At the r2SCAN meta-GGA level, La2MgNi9 (R3m, #160) shows a ⟨V_Bader⟩(La) of 19.3 Å³, a ⟨V_Bader⟩(Mg) of 6.2 Å³ and a ⟨V_Bader⟩(Ni) of 14.1 Å³.
According to r2SCAN meta-GGA, SrTa2O6 (strontium metatantalate) (Pnma, #62) has a ⟨V_Bader⟩(Sr) of 16.4 Å³, a ⟨V_Bader⟩(Ta) of 9.1 Å³ and a ⟨V_Bader⟩(O) of 14.0 Å³.